First-principles data

When an aluminum monovacancy in AlBeLa3S7 (P6_3) (in the growth that favours it most) is calculated with r2SCAN with HSE06 band edges (remark: further charges may be stable), the formation energy with Fermi level in mid gap is -1.09 eV. When InP2S6 (R3) is calculated with r2SCAN+rVV10, the magnetisation is 0.051 T and the spin polarisation at Fermi level is -58 %.